Computed values

Within DFT (r2SCAN), Gd₄Zr₃O₁₂ (P1̄, triclinic) is found to have a specific heat capacity at 300 K of 0.350 kJ/(kg K). Within DFT (r2SCAN), TiSn₇O₁₆ (Immm, orthorhombic) is found to have a specific heat capacity at 300 K of 0.394 kJ/(kg K). Sr4PtO6 (R-3c) was studied in DFT (r2SCAN), where its specific heat capacity at 300 K equals 0.367 kJ/(kg K). HgCd7Te8 (F-43m) was studied in r²SCAN+rVV10, where its specific heat capacity at 300 K equals 0.195 kJ/(kg K). cubic cadmium(II) selenide (F4̄3m, cubic) was studied in r²SCAN+rVV10, where its specific heat capacity at 300 K equals 0.252 kJ/(kg K). Within r²SCAN+rVV10, CuInTe2 (I-42d) is found to have a specific heat capacity at 300 K of 0.225 kJ/(kg K).